According to r²SCAN, PdCo6 (C2/m, #12) has an average distance from the Co site to its 12 nearest neighbors of 2.525 Å.